Simulation summary

Calculations on Sn₃Si (P3m1) with DFT (PBEsol) yield a cell volume V of 122.8 Å³, a number of formula units Z of 1 and a volume per atom of 30.70 Å³.

Calculations on SrY₂Se₃ (P3̄m1) with r2SCAN meta-GGA yield a cell volume V (Z = 1) of 155.1 Å³.

With r2SCAN meta-GGA, we obtain for NaSn₂I₃Br₂ (Cmcm) a cell volume V of 1311 Å³, a number of atoms in the cell of 32 and a volume per atom of 40.98 Å³.

With r2SCAN meta-GGA, we obtain for SrPdF₆ (R3̄m) a cell volume V (hexagonal axes) of 313.9 Å³ and a number of formula units Z of 3.

Calculations on Ba6InGaO10 (I-42m) with CHGNet 0.3.0 (machine-learned potential) yield a cell volume V of 671.7 Å³ and a number of formula units Z of 2.

Calculations on manganese aluminum (P4/mmm) with HSE06 hybrid DFT (remark: doubtful) yield a cell volume V of 29.83 Å³ and a number of atoms in the cell of 2.

Calculations on Ga₂AlAsSe₂S (Cm) with HSE06 hybrid DFT yield a cell volume V of 340.1 Å³ and a number of formula units Z of 2.

With DFT (PBEsol), we obtain for Si₂GeSn (P6̄m2) a cell volume V of 191.4 Å³ and a number of formula units Z of 2.

Calculations on rucklidgeite (PbBi₂Te₄) with rev-vdW-DF2 yield a cell volume V (hexagonal axes, 21 atoms) of 727.2 Å³.

With r2SCAN meta-GGA, we obtain for CdTeO2F2 (P2/c) a cell volume V (Z = 2) of 198.4 Å³.

Calculations on Cs₂ZrClBr₅ (I4mm) with OFR2 yield a cell volume V (Z = 2) of 612.0 Å³ and a volume per atom of 34.00 Å³.

Calculations on Mg8Hf3ZrPb4 (I4/mmm) with HSE06 hybrid DFT yield a cell volume V (32 atoms) of 696.7 Å³.